{"compound": "tau-MnAl", "space_group": "P4/mmm", "method": "HSE06", "density of states within about 0.4 eV of the Fermi energy [states/eV per atom]": 0.381, "electron spin polarization in an energy window around E_F [%]": -47.47, "largest local magnetic moment (spin contribution) [Bohr magnetons]": 3.930, "observed": "MnAl (τ, P4/mmm): ordered moment 1.94 μB (for Mn)"}
{"compound": "TaNbC", "space_group": "Pmc21", "method": "HSE06", "density of states within about 0.4 eV of the Fermi energy [states/eV per atom]": 0.189, "G_Hill [GPa]": 156.3, "E_Hill [GPa]": 392.2, "maximum zone-centre vibrational frequency of the computational cell [cm⁻¹]": 707.9, "energy of mixing ΔE_mix (reference states: Nb2C and Ta2C, both in space group Pnma) [meV/atom]": -2.883, "Poisson's ratio (Voigt–Reuss–Hill average)": 0.255}
{"compound": "Ca2Cu3ZnGe4", "space_group": "P-4m2", "system": "neutral Cu-on-Ge antisite defect (site 2 of 3), supercell size: 30 atoms", "method": "BEEF-vdW", "density of states within about 0.4 eV of the Fermi energy [states/eV per atom]": 0.336}
{"compound": "CaPdSi", "space_group": "P21/c", "method": "r²SCAN", "density of states within about 0.4 eV of the Fermi energy [states/eV per atom]": 0.357}
{"compound": "purple plague (AuAl2)", "space_group": "Fm-3m", "system": "Ge substituting for Au, 1 in 8", "method": "PBEsol", "density of states within about 0.4 eV of the Fermi energy [states/eV per atom]": 0.255}
{"compound": "Pt2PdSn", "space_group": "P4/mmm", "method": "HSE06", "density of states within about 0.4 eV of the Fermi energy [states/eV per atom]": 0.201}
{"compound": "TiCu7Al5", "space_group": "C2", "system": "Si atom occupying an Al lattice site (next to 6 Cu), 1 out of 10", "method": "HISS", "density of states within about 0.4 eV of the Fermi energy [states/eV per atom]": 0.236}
{"compound": "fluorite-type PtSn2", "system": "Ru atom occupying a Sn lattice site, 1 out of 16", "method": "PBEsol", "density of states within about 0.4 eV of the Fermi energy [states/eV per atom]": 0.456}
{"compound": "Sr3YZn4", "space_group": "P4/mmm", "system": "neutral Zn vacancy (8-fold site), supercell size: 32 atoms", "method": "r²SCAN+SOC", "density of states within about 0.4 eV of the Fermi energy [states/eV per atom]": 0.667}
{"compound": "Co7Al12", "space_group": "P-1", "method": "r²SCAN", "density of states within about 0.4 eV of the Fermi energy [states/eV per atom]": 0.556}
{"compound": "L12 Pt3Sn", "space_group": "Pm-3m", "system": "Sb atom occupying a Sn lattice site, 1 out of 8", "method": "r²SCAN+SOC", "density of states within about 0.4 eV of the Fermi energy [states/eV per atom]": 0.307}
{"compound": "V2Ir3Pt3", "space_group": "P-6m2", "system": "neutral Ir-on-vanadium antisite defect (site 2 of 2), supercell size: 24 atoms", "method": "r²SCAN", "density of states within about 0.4 eV of the Fermi energy [states/eV per atom]": 0.956}
{"compound": "Pt3Rh3Mg4In2", "space_group": "P4/mmm", "system": "1 + 1 superlattice", "method": "r²SCAN", "remark": "doubtful", "density of states within about 0.4 eV of the Fermi energy [states/eV per atom]": 0.250}
{"compound": "Ta4VMo", "space_group": "I4/mmm", "method": "HSE06", "density of states within about 0.4 eV of the Fermi energy [states/eV per atom]": 0.972, "G_Hill [GPa]": 39.00, "E_Hill [GPa]": 110.3, "energy of mixing ΔE_mix (reference states: Ta2Mo and Ta2V, both in space group P4/mmm) [meV/atom]": 4.192, "Poisson's ratio (Voigt–Reuss–Hill average)": 0.414, "polycrystalline longitudinal elastic wave velocity v_l [km/s]": 4.300}
{"compound": "WPO4F", "space_group": "C2/c", "method": "PBEsol", "density of states within about 0.4 eV of the Fermi energy [states/eV per atom]": 0.700}
{"compound": "Co2MgAl", "space_group": "I4/mmm", "method": "r²SCAN", "density of states within about 0.4 eV of the Fermi energy [states/eV per atom]": 0.754, "G_Hill [GPa]": 107.6, "E_Hill [GPa]": 261.0, "Poisson's ratio (Voigt–Reuss–Hill average)": 0.213, "polycrystalline longitudinal elastic wave velocity v_l [km/s]": 7.134, "polycrystalline transverse sound velocity [km/s]": 4.308}